compound, symmetry, method, result
ZrGeO4, I41/a, PBEsol, unit cell volume (Z = 4) 249.7 Å³; volume per atom 10.40 Å³
PtI2, Im-3m, r2SCAN, conventional cell volume 1365 Å³; number of atoms in the cell 36; volume per atom 37.92 Å³
CdCl2-type NiCl2, -, optB88-vdW, "cell volume (hexagonal axes, Z = 3) 178.0 Å³"
UMn2Al10, Cmcm, r2SCAN, cell volume V 835.1 Å³; number of formula units Z 4; volume per atom 16.06 Å³